Calculated properties

With r2SCAN, we obtain for AgSO4 (space group I-4) a theoretical minimum direct energy gap of 0.79 eV.

With r2SCAN+rVV10 shifted to the HSE06 gap, we obtain for Rb3Pb2NpS6 (space group C2/m, no. 12) a refractive index at 589 nm approximately along c* of 2.49, a n(589 nm) at 25° from the a axis of 2.82 and a RI at 589 nm (vibration direction 23° from b) of 2.91.